DFT results

crystal	space group	theory	least direct gap by QSGW [eV]
La4Bi2MgO4	#64	QSGW	1.14